Simulation summary

[r2SCAN+D3(BJ)] TiSnS₂Se₂ (space group Cm): cell volume = 276.0 Å³, number of atoms in the cell = 12, volume per atom = 23.00 Å³